Pd₂Ba₅Sb (space group #140)
functional: r2SCAN meta-GGA
bulk modulus: 25 GPa